Calculated properties

## CuMgLa in P-62m
DFT-r2SCAN results
abs(CQ) for Mg: 1.37 MHz
frequency of the uppermost Mg NQR line: 0.389 MHz

## Cmcm La3TaO7(001) on F-43m ZrCoBi(110)
r²SCAN+rVV10 with HSE06 band edges results
valence band step from ZrCoBi to La3TaO7: -2.84 eV
conduction band step from ZrCoBi to La3TaO7: 0.80 eV

## alpha-Sr3P2O8, Li on the Sr site (Li_Sr), site 6c at 0 0 0.21, in the growth that favours it most
r²SCAN with HSE06 band edges results
remark: further charges may be stable
defect formation energy of the 0 charge state for EF at the valence band edge: 1.54 eV
defect formation energy of the -1 charge state for EF at the valence band edge: 2.92 eV

## ZnSrOS in P6_3mc
DFT-r2SCAN results
position of the strongest Raman peak: 80 cm^-1
Raman peak area percent (strongest line): 29
Raman efficiency (strongest line): 75 ×10⁻⁹ per cm per sr
Raman efficiency (total): 260 ×10⁻⁹ per cm per sr
⟨ε∞⟩: 4.39